First-principles data

## triclinic Ag2AlAsS4 (P1)
r²SCAN results
single-crystal elastic constant C45: -0.8 GPa
single-crystal elastic constant C46: -4.0 GPa
single-crystal elastic constant C56: 3.0 GPa

## Ca2Ni4GeSi3 (P-4m2)
r²SCAN results
shear elastic modulus: 55.8 GPa
Young modulus: 144 GPa
lateral contraction ratio ν: 0.29
ρ: 5.15 g/cc
modulus of hydrostatic compression: 117 GPa
Ranganathan–Ostoja-Starzewski anisotropy index: 0.44

## monoclinic NaMn3Br8 (sodium manganese bromide) (C2/m)
r²SCAN+U+rVV10 results
N(E_F): 0.48 per eV per atom

## orthorhombic MgHgZn2Te4 (magnesium mercury zinc telluride) (Amm2), under biaxial strain of -2% in the (010) plane
PBEsol results
strain energy per atom: 6.261 meV atom⁻¹
average in-plane stress (σ_xx + σ_yy)/2 (tensile > 0): -1.581 GPa

## Ca2MgWN4 (Pmn21)
r²SCAN results
frequency of the most intense Raman mode: 905 1/cm
area percentage of the strongest Raman peak: 16
scattering efficiency of the strongest Raman-active phonon: 110 ×10⁻⁹ per cm per sr
total Raman scattering efficiency S: 690 ×10⁻⁹ per cm per sr
average high-frequency dielectric constant ε_∞: 4.68

## PbSb2 (P4/nmm)
r²SCAN+rVV10 results
E_form: 0.04 eV atom⁻¹

## orthorhombic Fe2InB2 (iron indium boride) (Cmmm)
rMS-RPBEl results
remark: not the ground state
E_form: -0.09 eV atom⁻¹

## monoclinic Sc-Ga-Sn compound Sc8GaSn2 (C2/m), Mössbauer hyperfine parameters of 119Sn
r²SCAN results
Sn IS vs. CaSnO3 or SnO2: 1.69 mm/s
nuclear quadrupole splitting of Sn: -0.74 mm/s
V_zz(Sn): 8.85 ×10²¹ V/m²
(V_xx − V_yy)/V_zz at the Sn site: 0.26

## cubic Sc-Ni compound ScNi (Pm-3m), (100) surface plane, outermost layer Sc, subsurface Ni
r²SCAN results
work function: 3.61 eV

## tetragonal AgCu2TiS4 (silver copper titanium sulfide) (I-42m)
r²SCAN results
Ag-4d N(E_F) per eV per Ag atom: 0.41
Cu-3d N(E_F) per eV per Cu atom: 0.97
Ti-3d N(E_F) per eV per Ti atom: 0.43
S-3p N(E_F) per eV per S atom: 0.73

## YO(NO3) (Pcca)
r²SCAN+rVV10 results
single-crystal elastic constant C11: 180 GPa
single-crystal elastic constant C12: 37.0 GPa
single-crystal elastic constant C13: 44.9 GPa
single-crystal elastic constant C22: 66.8 GPa
single-crystal elastic constant C23: 35.1 GPa
single-crystal elastic constant C33: 178 GPa

## cubic Cu-Pt-Ga compound Cu2PtGa (F-43m)
r²SCAN results
L*: 82
CIE 1976 a* coordinate: -1
CIELAB yellow-blue coordinate b*: 11
chroma (C*_ab): 11

## orthorhombic Pd2PtTe2 (palladium platinum telluride) (Ibam)
r²SCAN results
calculated band gap including spin-orbit coupling: 0.00 eV

## cubic Co-Be compound CoBe5 (F-43m)
r²SCAN results
nearest-neighbour Be–Be distance: 2.03 Å
first-neighbor distance r(Co–Be): 2.39 Å

## monoclinic In2TeSe2 (C2/m)
r²SCAN+rVV10 results
conduction-band effective mass: 0.21 mₑ

## orthorhombic TlVS2 (thallium vanadium sulfide) (Amm2)
r²SCAN results
E_form: -0.87 eV atom⁻¹

## Sc6Sn2Sb (P-62m)
r²SCAN results
V_zz(Sn): 6.16 ×10²¹ V/m²
(V_xx − V_yy)/V_zz at the Sn site: 0.00
V_zz(Sb): -10.2 ×10²¹ V/m²
(V_xx − V_yy)/V_zz at the Sb site: 0.00
unsigned quadrupole coupling constant (QCC) of Sb: 134 MHz
position of the highest-frequency peak in the antimony NQR spectrum: 40.1 MHz

## orthorhombic WMoSe4 (tungsten molybdenum selenide) (Cmm2), native selenium interstitial, growth conditions giving the lowest defect formation energy
r²SCAN+rVV10 with HSE06 band edges results
remark: further charges may be stable
formation energy ΔE_f with the Fermi level at the center of the bandgap: 3.23 eV

## orthorhombic BaDyFe2O5 (barium dysprosium iron oxide) (Pmma)
r²SCAN+U results
first-neighbor distance r(Fe–O): 1.89 Å
first-neighbor distance r(Dy–O): 2.39 Å
first-neighbor distance r(Ba–O): 2.78 Å

## amorphous aluminum tantalum zirconium oxide (Ta/(Al+Ta+Zr) = 0.31, Zr/(Al+Ta+Zr) = 0.07)
r²SCAN+rVV10 results
remark: a learned potential made the glass
mass density: 5.381 g/cc
Young modulus: 129.299 GPa
mean coordination of the cations: 5.115
mean bond length ⟨d⟩: 1.900 Å
energy of formation: -3.173 eV atom⁻¹

## monoclinic InAlS2 (indium aluminum sulfide) (C2/c)
r²SCAN + spin-orbit coupling results
remark: The undoped crystal's own electrons and holes change the coefficient by 10 μV/K or more up to 10¹⁸ per cm³ at 600 K and up to 10¹⁹ at 900 K, and the second set's often at heavier doping and lower temperature too. Those values hang on the gap, and on giving electrons and holes the same relaxation time. r2SCAN usually makes a gap too narrow. HSE06 gives these bands a gap of 0.92 eV
undoped electrical conductivity over relaxation time along the best-conducting direction at 600 K: 0.031 ×10¹⁸ per Ω m s
undoped electrical conductivity over relaxation time along the best-conducting direction at 900 K: 0.49 ×10¹⁸ per Ω m s
second-highest principal conductivity over scattering time at 600 K without doping: 0.0052 ×10¹⁸ per Ω m s
second-highest principal conductivity over scattering time at 900 K without doping: 0.082 ×10¹⁸ per Ω m s
undoped electrical conductivity over relaxation time along the third principal axis at 600 K: 0.0051 ×10¹⁸ per Ω m s
undoped electrical conductivity over relaxation time along the third principal axis at 900 K: 0.080 ×10¹⁸ per Ω m s

## NdCoGe (P4/nmm)
r²SCAN results
single-crystal elastic constant C11: 158 GPa
single-crystal elastic constant C12: 23.7 GPa
single-crystal elastic constant C13: 49.9 GPa
single-crystal elastic constant C33: 122 GPa
single-crystal elastic constant C44: 32.1 GPa
single-crystal elastic constant C66: 67.7 GPa

## monoclinic Sc-Ir-Zn compound Sc8IrZn2 (C2/m)
r²SCAN results
shear elastic modulus: 32.6 GPa
Young modulus: 85.4 GPa
lateral contraction ratio ν: 0.31
ρ: 4.92 g/cc
modulus of hydrostatic compression: 75.3 GPa
Ranganathan–Ostoja-Starzewski anisotropy index: 1.3

## EuMn2O5 (Pbam)
r²SCAN+U results
d ln M/d ln V: 0.21
modulus of hydrostatic compression: 158 GPa

## orthorhombic NaF2 (sodium fluoride) (Immm)
r²SCAN results
ΔE_hull: 6 meV atom⁻¹
cohesion energy: 2.92 eV atom⁻¹
ρ: 2.68 g/cc

## orthorhombic LuSc2In2N5 (lutetium scandium indium nitride) (Imm2)
r²SCAN results
minimum optical phonon frequency ω_min at the Γ point (imaginary modes negative): 94.59 1/cm
direction-averaged lattice contribution to the thermal conductivity at 300 K: 9.983 W m⁻¹ K⁻¹
average κ_L at 300 K (isotopically pure): 9.987 W m⁻¹ K⁻¹

## MnFe2AuN (P4/mmm)
r²SCAN results
V_zz(Mn): -3.13 ×10²¹ V/m²
(V_xx − V_yy)/V_zz at the Mn site: 0.00
unsigned quadrupole coupling constant (QCC) of Mn: 24.9 MHz
position of the highest-frequency peak in the manganese NQR spectrum: 7.48 MHz
V_zz(Fe): -2.07 ×10²¹ V/m²

## Cs2NaYBr6 (R-3m)
r²SCAN+U ΔSCF, scaled to measurement results
estimated position of the lowest-energy 4f–5d absorption of trivalent cerium: 3.32 eV

## cubic Nb-Rh compound NbRh3 (Pm-3m), T/K = 300
r²SCAN results
remark: metallic, and in good metals electrons carry most of the heat; the lattice part leaves out scattering by electrons, so may be too high
Wiedemann–Franz electronic thermal conductivity at 300 K: 86 W m⁻¹ K⁻¹
lattice component of thermal conductivity (κ_l): 35 W m⁻¹ K⁻¹
monoisotopic lattice thermal conductivity: 35 W m⁻¹ K⁻¹
lattice thermal conductivity κ_L for 100 nm grains: 23 W m⁻¹ K⁻¹
phonon thermal diffusivity D_ph: 13 mm²/s
C_V per unit volume: 2.71 MJ/(m³ K)
heat-capacity-weighted anharmonic linewidth (% of frequency): 0.28

## orthorhombic Zn2BeO3 (zinc beryllium oxide) (Imm2)
r²SCAN+rVV10 results
net spin moment: 0.00 μ_B/atom

## tetragonal Hg2GeSiAs4 (I-4)
HSE06 results
calculated smallest valence-to-conduction band separation at the same k-point: 0.10 eV
calculated band gap including spin-orbit coupling: 0.00 eV

## orthorhombic Fe3O4 (ferroferric oxide) (Imma), (101) surface plane, outermost layer Fe, subsurface Fe and 4 O and, on the other side, outermost layer Fe, subsurface 4 O
r²SCAN results
γ_avg: 1.36 J/m^2
mean tensile surface stress averaged over in-plane directions: -2.3 N/m